## In8As7P in F-43m, (110) surface
HSE06, as a correction to r2SCAN+rVV10 results
surface ionisation energy by HSE06 at the most stable face: 5.24 eV
surface electron affinity by HSE06: 4.53 eV

## chalcopyrite magnesium germanium diphosphide, (110)-oriented surface
HSE06, as a correction to r2SCAN+rVV10 results
surface ionisation energy by HSE06 at the most stable face: 5.73 eV
surface electron affinity by HSE06: 3.74 eV

## FeZr4Ru3Te4 in #215, (100)-oriented surface
HSE06, as a correction to r2SCAN+rVV10 results
surface ionisation energy by HSE06 at the most stable face: 3.93 eV
surface electron affinity by HSE06: 2.25 eV